* MgGaCl3 (space group R3c, #161): r2SCAN meta-GGA density 2.78 g/cm³, cohesive energy 3.24 eV/atom
* Na2HF (space group R-3m, #166): r2SCAN meta-GGA volume 12.8 Å³ per atom
* TiFeCoGe (space group F-43m, #216), in the unit cell of CrFeCoGe: r2SCAN meta-GGA mean distance to the nearest neighbour 2.457 Å, mean distance from the Ti site to its 8 nearest neighbours 2.457 Å
* Hf4Cu2In5 (space group P2/m): r2SCAN meta-GGA electrons per atom (filled shells, Hf 5d) 3.2, band centre from the Fermi level (filled shells, Hf 5d) -2.13 eV, electrons per atom (filled shells, Cu 3d) 9.6, band centre from the Fermi level (filled shells, Cu 3d) -3.80 eV, electrons per atom (filled shells, In 5s) 1.0, band centre from the Fermi level (filled shells, In 5s) -6.06 eV
* La2NiPtN (space group P21/m): r2SCAN meta-GGA (remark: metallic, and in good metals electrons carry most of the heat) bulk over shear modulus 4.18, longitudinal sound speed 3.82 km/s, transverse sound speed 1.63 km/s, mean sound speed 1.84 km/s, Debye temperature 201 K, minimum lattice thermal conductivity 0.53 W/(m K)
* calcium metasilicate-walstromite, N(O) defect, 2i site at (0.45, 0.69, 0.86), under the growth conditions most favorable for the defect: r2SCAN with HSE06 band edges formation energy with Fermi level at valence band top (charge +3) 0.63 eV, formation energy with Fermi level at valence band top (charge +2) 0.10 eV, formation energy with Fermi level at valence band top (charge +1) 0.88 eV, formation energy with Fermi level at valence band top (charge 0) 2.20 eV, formation energy with Fermi level at valence band top (charge -1) 4.73 eV
* platinum(II) oxide (space group P4_2/mmc, #131), (100) surface, outermost layer a half-occupied layer of PtO2, subsurface Pt: r2SCAN meta-GGA work function 5.80 eV
* Nb0.75Mn0.25B2 (space group P6/mmm, #191), randomly mixed alloy: r2SCAN meta-GGA mean nearest neighbour distances (Nb–B) 2.44 Å, mean nearest neighbour distances (Mn–B) 2.42 Å
* CsNb(PO4)2 (space group C2/m, #12), (101) surface, outermost layer O, subsurface O and 2 O, from the bulk band edges: r2SCAN meta-GGA surface electron affinity 4.75 eV
* lithium potassium tungstate (space group Cc, #9): r2SCAN meta-GGA electron mass (at 15° from c) 0.87 m_e, electron mass (at 15° from the normal to the bc plane) 1.2 m_e, electron mass (along b) 2.1 m_e
* Ba3GdTiS6 (space group R-3c, #167): r2SCAN+rVV10 energy of formation -2.33 eV per atom
* Cr2NiB2 (space group Immm, #71), for T = 300 K: r2SCAN meta-GGA lattice thermal conductivity 31 W/(m K), isotopically pure lattice thermal conductivity 33 W/(m K), lattice thermal conductivity in 100 nm grains 18 W/(m K), lattice thermal diffusivity 9.0 mm²/s, isochoric heat capacity 3.42 MJ/(m³ K), heat capacity weighted anharmonic linewidth percent of frequency 0.60
* C20H14N2 (space group P-1, #2), at 2 GPa: DFT-LDA hole mass (harmonic mean over directions) 2.672 m_e
* PdPu2N2 (space group I4/mmm): r2SCAN meta-GGA sizes of spin moments (with spin-orbit coupling, Pu) 3.94 μB
* Ba2MgAs2 (space group Cmc2_1, #36), negative charge carriers (e⁻): r2SCAN with spin–orbit coupling highest power factor over relaxation time (300 K) 4.3 ×10¹⁰ W/(m K² s), highest power factor over relaxation time (600 K) 15 ×10¹⁰ W/(m K² s), highest power factor over relaxation time (900 K) 28 ×10¹⁰ W/(m K² s)
* Mn3Al5 (space group I4/mmm, #139): r2SCAN meta-GGA bulk modulus 99 GPa